Calculations on Fe₃Cu in #65 with DFT-PBEsol yield a cell volume (Z = 2) of 88.52 Å³. Calculations on TiTaCu₂ in #47 with DFT-PBEsol yield a cell volume V of 56.44 Å³ and a number of atoms in the cell of 4. With DFT (r2SCAN), we obtain for rhombohedral perovskite BiAlO₃ a cell volume (hexagonal axes) of 333.3 Å³ and a number of formula units Z of 6. With r²SCAN+rVV10, we obtain for In2HfTe4 in P-3m1 a volume of the unit cell (Z = 1) of 235.2 Å³.